{"compound": "Pt3H2", "space_group": "R-3c", "method": "r2SCAN", "volume of the unit cell (hexagonal axes, 30 atoms) [Å³]": 323.1, "volume per atom [Å³]": 10.77}